* C4H6F4Li2N2O11S4 (P-1): r²SCAN+rVV10 occupation n_2p per C atom 2.6, band center ε_2p − E_VBM of occupied C states -4.31 eV, occupation n_2p per N atom 4.2, band center ε_2p − E_VBM of occupied N states -2.97 eV, occupation n_1s per H atom 0.7, band center ε_1s − E_VBM of occupied H states -4.49 eV
* triclinic C₁₂H₁₆O₅ (P1̄, #2): r²SCAN+rVV10 average volume per atom 9 A^3/atom
* triclinic GdNb₂O₆ (P1̄, #2): DFT (r2SCAN) shear elastic modulus 55.7 GPa, Young's modulus (Y) 145 GPa, Poisson's ratio (μ) 0.31, volumetric mass density 5.87 g/cm3, K 123 GPa, universal elastic anisotropy index 0.92
* rhombohedral ordered InSe₀.₅S₀.₅ (R3m, #160), electrons as charge carriers: HSE06+SOC maximum PF/τ at 300 K with a Seebeck coefficient of at least 100 μV/K in magnitude 10 ×10¹⁰ W/(m K² s)
* tetragonal SrInSn₂ (P4/mmm, #123): DFT (r2SCAN) bulk modulus 40 GPa
* trigonal BaAg₂S₂(101̄1) (P3̄m1, #164), outermost layer Ag, subsurface S: DFT (r2SCAN) energy of filled surface states above the top of the valence band 0.18 eV, azimuthally averaged tensile surface stress 0.2 N/m
* trigonal Cd₃ZnS₃Te (P3m1, #156), uniaxial strain ∥ [112̄0]: +1%: SevenNet-0+D3(BJ) (machine-learned potential) E_strained − E_unstrained -0.247 meV per atom, uniaxial stress (tension positive) 0.113 GPa
* NH4La(C2O4)2 (P21/c): r²SCAN+rVV10 La quadrupolar coupling constant C_Q (absolute value) 48.4 MHz, highest La NQR frequency 10.3 MHz
* orthorhombic Y₄O₄S₃ (Amm2, #38), T/K = 300: DFT (r2SCAN) frequency at 50% cumulative lattice thermal conductivity for 100 nm grains 96 cm^-1, frequency at 90% cumulative lattice thermal conductivity for 100 nm grains 372 cm^-1
* trigonal Ba₂H₃Br (P3̄m1, #164): DFT (r2SCAN) coefficient of thermal expansion (CTE) in the a direction at 300 K 19.7 ppm/°C, linear thermal expansion coefficient α_b at 300 K 19.7 ppm/°C, α_c(300 K) 32.0 ppm/°C
* monoclinic AgSbTe (C2/m, #12): hybrid DFT (HSE06) volumetric mass density 6.62 g/cm3, energy above the lowest-energy combination of other phases 42 meV per atom
* monoclinic Ca₅Ru₂N₆ (C2/c, #15): DFT (r2SCAN) formation energy per atom -0.7 eV/atom